Simulation summary

CsTlCeF6 in P312 by r2SCAN shifted to the HSE06 gap → onset of direct absorption at 1 per μm 3.95 eV, computed onset above band gap 0.24 eV, onset of direct absorption at 10 per μm 4.33 eV, direct absorption at 589 nm 0.00 per μm, efficiency of an ideal solar cell 0.5 μm thick by direct absorption 0.1 %
MgTi2O2(PO4)2 in Fdd2 by r2SCAN shifted to the HSE06 gap → onset of direct absorption at 1 per μm 4.75 eV, computed onset above band gap 0.07 eV, onset of direct absorption at 10 per μm 4.89 eV, direct absorption at 589 nm 0.00 per μm, efficiency of an ideal solar cell 0.5 μm thick by direct absorption 0.0 %